Simulation summary

Formula, Symmetry, Theory, Result
Ti₄MnPd₃, "P4/mmm, #123", r²SCAN, unit cell volume (8 atoms) 118.8 Å³
In₂NP, "P-4m2, #115", r²SCAN, conventional cell volume (4 atoms) 81.01 Å³
WRuCu, "I4mm, #107", r²SCAN+rVV10, unit cell volume 81.47 Å³; number of atoms in the cell 6; volume per atom 13.58 Å³
MgZr₄InC₂, "P-6m2, #187", r²SCAN, cell volume 150.3 Å³; number of atoms in the cell 8
AuCu₅, "P-62m, #189", EAM (force field), cell volume V (6 atoms) 76.70 Å³
Al2PAs, Cm, rSCAN, cell volume 346.2 Å³; number of atoms in the cell 16
KAgCd2Cl6, C2/c, r²SCAN+rVV10, unit-cell volume (Z = 4) 1135 Å³; volume per atom 28.37 Å³
MnFe2Ni9, Cmmm, MACE-MPA-0 (machine-learned potential), unit-cell volume 270.0 Å³; number of formula units Z 2; volume per atom 11.25 Å³